Simulation summary

r2SCAN meta-GGA predicts that Bi2 Ca1 F10 Sr1 (C2, No. 5) has an average nearest-neighbor distance around Sr (CN = 8) of 2.572 Å and an average nearest-neighbor distance around Ca (CN = 8) of 2.495 Å.